Computed values

| crystal | symmetry | theory | result |
|---|---|---|---|
| K2HfRuO6 | Fm-3m | r2SCAN meta-GGA | conventional cell volume 507.4 Å³; number of atoms in the cell 40; volume per atom 12.69 Å³ |
| Ta3V | Cmcm | r2SCAN meta-GGA | conventional cell volume 275.0 Å³; number of atoms in the cell 16 |
| AgInSe2O8 | C2/m | MACE-MPA-0 (machine-learned potential) | conventional cell volume 389.2 Å³; number of formula units Z 2 |
| Hf4Mn | I4/m | MACE-MPA-0 (machine-learned potential) | conventional cell volume (10 atoms) 194.6 Å³ |
| Rh2Pd | P-3m1 | DFT (PBEsol) | conventional cell volume (3 atoms) 41.54 Å³ |
| ordered Sc0.5Ga0.5N | C2/m | DFT (PBEsol) | conventional cell volume 165.7 Å³; number of atoms in the cell 16; volume per atom 10.35 Å³ |
| Nb6MnMg | Pm-3 | r2SCAN meta-GGA | conventional cell volume (8 atoms) 137.2 Å³ |
| RuIrAgCu | P3m1 | revPBE | conventional cell volume (Z = 1) 59.34 Å³ |
| FeB3N4 | P-6m2 | vdW-DF-cx | conventional cell volume 77.31 Å³; number of formula units Z 1; volume per atom 9.664 Å³ |
| Pt2Cu2Te3S | I4/mmm | r2SCAN meta-GGA | conventional cell volume 313.8 Å³; number of formula units Z 2 |
| Mg2Pt9Sn | P4/mmm | r2SCAN meta-GGA | conventional cell volume (Z = 1) 186.4 Å³; volume per atom 15.53 Å³ |
| EuGa2H8 | I-4 | r2SCAN meta-GGA | conventional cell volume (22 atoms) 278.3 Å³; volume per atom 12.65 Å³ |
| Lu2C3N6 | C2/m | r2SCAN meta-GGA | conventional cell volume (22 atoms) 266.0 Å³ |
| C6H16Cl4MnN2 | P21/m | r²SCAN+rVV10 | conventional cell volume 580.6 Å³; number of atoms in the cell 58 |
| LaIn5 | P4/mmm | r2SCAN meta-GGA | conventional cell volume (12 atoms) 322.6 Å³; volume per atom 26.88 Å³ |
| Ca2MgCu2 | Immm | BEEF-vdW | conventional cell volume (Z = 2) 239.6 Å³ |